| compound | symmetry | functional | unit cell volume (hexagonal axes) [Å³] | number of formula units Z | volume per atom [Å³] |
|---|---|---|---|---|---|
| Cd2 Mg2 Te5 Zn1 | R3m, no. 160 | r2SCAN | 999.2 | 3 | 33.31 |